Simulation summary

We ran r2SCAN on Zr2NiAl2 [C2/c, monoclinic] and found that its states at the Fermi level per eV per atom of its element (Zr 4d) is 1.34, its states at the Fermi level per eV per atom of its element (Ni 3d) is 0.74 and its states at the Fermi level per eV per atom of its element (Al 3p) is 0.31.

We ran r2SCAN on Ca2LaNi8Pt [R-3m, rhombohedral] and found that its states at the Fermi level per eV per atom of its element (Ca 3d) is 0.15, its states at the Fermi level per eV per atom of its element (La 5d) is 0.30, its states at the Fermi level per eV per atom of its element (La 4f) is 0.044, its states at the Fermi level per eV per atom of its element (Ni 3d) is 0.64 and its states at the Fermi level per eV per atom of its element (Pt 5d) is 0.23.

When Ba2Zn2In [C2/m, monoclinic] is calculated with r2SCAN, the states at the Fermi level per eV per atom of its element (Ba 5d) is 0.93, the states at the Fermi level per eV per atom of its element (Zn 3d) is 0.008, the states at the Fermi level per eV per atom of its element (In 5s) is 0.033 and the states at the Fermi level per eV per atom of its element (In 5p) is 1.02.

We ran r2SCAN+U on LiNiCo2F8 [Cmmm, orthorhombic] and found that its states at the Fermi level per eV per atom of its element (Ni 3d) is 0.071, its states at the Fermi level per eV per atom of its element (Co 3d) is 2.65 and its states at the Fermi level per eV per atom of its element (F 2p) is 0.11.

We ran r2SCAN on BaMgInGa2 [I-4m2, tetragonal] and found that its states at the Fermi level per eV per atom of its element (Ba 5d) is 0.47, its states at the Fermi level per eV per atom of its element (In 5s) is 0.039, its states at the Fermi level per eV per atom of its element (In 5p) is 0.19, its states at the Fermi level per eV per atom of its element (Ga 4s) is 0.025 and its states at the Fermi level per eV per atom of its element (Ga 4p) is 0.39.

When Ti5NbC5 [C2/m, monoclinic] is calculated with r2SCAN, the states at the Fermi level per eV per atom of its element (Ti 3d) is 0.58, the states at the Fermi level per eV per atom of its element (Nb 4d) is 0.23 and the states at the Fermi level per eV per atom of its element (C 2p) is 0.11.

We ran r2SCAN on RhPdPtSn [F-43m, cubic] and found that its states at the Fermi level per eV per atom of its element (Rh 4d) is 0.58, its states at the Fermi level per eV per atom of its element (Pd 4d) is 0.29, its states at the Fermi level per eV per atom of its element (Pt 5d) is 0.21, its states at the Fermi level per eV per atom of its element (Sn 5s) is 0.015 and its states at the Fermi level per eV per atom of its element (Sn 5p) is 0.20.

We ran r2SCAN on LaZn5 [Cmmm, orthorhombic] and found that its states at the Fermi level per eV per atom of its element (La 5d) is 0.86, its states at the Fermi level per eV per atom of its element (La 4f) is 0.14 and its states at the Fermi level per eV per atom of its element (Zn 3d) is 0.008.

When NiPt8Au2 [C2/m, monoclinic] is calculated with r2SCAN, the states at the Fermi level per eV per atom of its element (Ni 3d) is 0.65, the states at the Fermi level per eV per atom of its element (Pt 5d) is 1.05 and the states at the Fermi level per eV per atom of its element (Au 5d) is 0.26.

When HfRuPtZn [F-43m, cubic] is calculated with r2SCAN, the states at the Fermi level per eV per atom of its element (Hf 5d) is 0.099, the states at the Fermi level per eV per atom of its element (Ru 4d) is 0.12, the states at the Fermi level per eV per atom of its element (Pt 5d) is 0.049 and the states at the Fermi level per eV per atom of its element (Zn 3d) is 0.002.

We ran r2SCAN on V4Ru3Ir [Pmmm, orthorhombic] and found that its states at the Fermi level per eV per atom of its element (V 3d) is 1.36, its states at the Fermi level per eV per atom of its element (Ru 4d) is 0.70 and its states at the Fermi level per eV per atom of its element (Ir 5d) is 0.78.

When ScAg3Al2 [P6_3/mmc, hexagonal] is calculated with r2SCAN, the states at the Fermi level per eV per atom of its element (Sc 3d) is 0.96, the states at the Fermi level per eV per atom of its element (Ag 4d) is 0.059 and the states at the Fermi level per eV per atom of its element (Al 3p) is 0.32.

We ran r2SCAN on TiZn6 [R-3m] and found that its states at the Fermi level per eV per atom of its element (Ti 3d) is 1.90 and its states at the Fermi level per eV per atom of its element (Zn 3d) is 0.013.

We ran r2SCAN on Ca3Co8B6 [Fmmm, orthorhombic] and found that its states at the Fermi level per eV per atom of its element (Ca 3d) is 0.12, its states at the Fermi level per eV per atom of its element (Co 3d) is 0.52 and its states at the Fermi level per eV per atom of its element (B 2p) is 0.19.

When Mo5MnRh6 [Cmmm, orthorhombic] is calculated with r2SCAN, the states at the Fermi level per eV per atom of its element (Mo 4d) is 0.64, the states at the Fermi level per eV per atom of its element (Mn 3d) is 0.40 and the states at the Fermi level per eV per atom of its element (Rh 4d) is 0.37.

We ran r2SCAN on TbNiIn2 [Cmcm, orthorhombic] and found that its states at the Fermi level per eV per atom of its element (Tb 5d) is 0.70, its states at the Fermi level per eV per atom of its element (Ni 3d) is 0.32, its states at the Fermi level per eV per atom of its element (In 5s) is 0.026 and its states at the Fermi level per eV per atom of its element (In 5p) is 0.27.

When Ag3InGa2 [Pmmn, orthorhombic] is calculated with r2SCAN, the states at the Fermi level per eV per atom of its element (Ag 4d) is 0.067, the states at the Fermi level per eV per atom of its element (In 5s) is 0.078, the states at the Fermi level per eV per atom of its element (In 5p) is 0.34, the states at the Fermi level per eV per atom of its element (Ga 4s) is 0.10 and the states at the Fermi level per eV per atom of its element (Ga 4p) is 0.38.

When Na4NiMn3S8 [R-3m] is calculated with r2SCAN, the states at the Fermi level per eV per atom of its element (Ni 3d) is 0.10, the states at the Fermi level per eV per atom of its element (Mn 3d) is 0.45 and the states at the Fermi level per eV per atom of its element (S 3p) is 0.31.

When Ba2LaGeS5 [Cmc21] is calculated with r2SCAN+rVV10, the states at the Fermi level per eV per atom of its element (Ba 5d) is 0.006, the states at the Fermi level per eV per atom of its element (La 5d) is 0.009, the states at the Fermi level per eV per atom of its element (La 4f) is 0.002, the states at the Fermi level per eV per atom of its element (Ge 4s) is 0.096, the states at the Fermi level per eV per atom of its element (Ge 4p) is 0.067 and the states at the Fermi level per eV per atom of its element (S 3p) is 0.027.

When CaLaPdAg [F-43m, cubic] is calculated with r2SCAN, the states at the Fermi level per eV per atom of its element (Ca 3d) is 0.33, the states at the Fermi level per eV per atom of its element (La 5d) is 1.30, the states at the Fermi level per eV per atom of its element (La 4f) is 0.087, the states at the Fermi level per eV per atom of its element (Pd 4d) is 0.16 and the states at the Fermi level per eV per atom of its element (Ag 4d) is 0.052.

We ran r2SCAN on Y5Pt3 [P63/mcm] and found that its states at the Fermi level per eV per atom of its element (Y 4d) is 1.06 and its states at the Fermi level per eV per atom of its element (Pt 5d) is 0.14.

We ran r2SCAN on Sc5TiZn4 [P4/mmm] and found that its states at the Fermi level per eV per atom of its element (Sc 3d) is 0.98, its states at the Fermi level per eV per atom of its element (Ti 3d) is 0.58 and its states at the Fermi level per eV per atom of its element (Zn 3d) is 0.018.

When Mg2PdAu [P4/mmm, tetragonal] is calculated with r2SCAN, the states at the Fermi level per eV per atom of its element (Pd 4d) is 0.16 and the states at the Fermi level per eV per atom of its element (Au 5d) is 0.050.

We ran r2SCAN on Y2TiGe2 [P4/mbm, tetragonal] and found that its states at the Fermi level per eV per atom of its element (Y 4d) is 0.43, its states at the Fermi level per eV per atom of its element (Ti 3d) is 0.95, its states at the Fermi level per eV per atom of its element (Ge 4s) is 0.004 and its states at the Fermi level per eV per atom of its element (Ge 4p) is 0.10.

When Mg17CoAl11 [Cm, monoclinic] is calculated with r2SCAN, the states at the Fermi level per eV per atom of its element (Co 3d) is 1.09 and the states at the Fermi level per eV per atom of its element (Al 3p) is 0.30.

When VFe2Ni9 [P4/mmm] is calculated with r2SCAN, the states at the Fermi level per eV per atom of its element (V 3d) is 0.61, the states at the Fermi level per eV per atom of its element (Fe 3d) is 0.26 and the states at the Fermi level per eV per atom of its element (Ni 3d) is 0.50.

We ran r2SCAN on Sr2Pd5Pt5 [Pmmm, orthorhombic] and found that its states at the Fermi level per eV per atom of its element (Sr 4d) is 0.12, its states at the Fermi level per eV per atom of its element (Pd 4d) is 0.61 and its states at the Fermi level per eV per atom of its element (Pt 5d) is 0.73.

We ran r2SCAN on Y2Pt2In [P4/mbm] and found that its states at the Fermi level per eV per atom of its element (Y 4d) is 0.66, its states at the Fermi level per eV per atom of its element (Pt 5d) is 0.18, its states at the Fermi level per eV per atom of its element (In 5s) is 0.044 and its states at the Fermi level per eV per atom of its element (In 5p) is 0.70.

We ran r2SCAN on Ca4InSi [C2/c, monoclinic] and found that its states at the Fermi level per eV per atom of its element (Ca 3d) is 0.10, its states at the Fermi level per eV per atom of its element (In 5s) is 0.004, its states at the Fermi level per eV per atom of its element (In 5p) is 0.36 and its states at the Fermi level per eV per atom of its element (Si 3p) is 0.15.

We ran r2SCAN+rVV10 on Cm2Sb [I4/mmm, tetragonal] and found that its states at the Fermi level per eV per atom of its element (Cm 6d) is 0.66, its states at the Fermi level per eV per atom of its element (Cm 5f) is 0.095, its states at the Fermi level per eV per atom of its element (Sb 5s) is 0.016 and its states at the Fermi level per eV per atom of its element (Sb 5p) is 0.11.

We ran r2SCAN on Zr3Fe8Sn [R3m, rhombohedral] and found that its states at the Fermi level per eV per atom of its element (Zr 4d) is 0.29, its states at the Fermi level per eV per atom of its element (Fe 3d) is 0.31, its states at the Fermi level per eV per atom of its element (Sn 5s) is 0.017 and its states at the Fermi level per eV per atom of its element (Sn 5p) is 0.23.

When CaCu3Zn2 [Cmcm, orthorhombic] is calculated with r2SCAN, the states at the Fermi level per eV per atom of its element (Ca 3d) is 0.55, the states at the Fermi level per eV per atom of its element (Cu 3d) is 0.081 and the states at the Fermi level per eV per atom of its element (Zn 3d) is 0.010.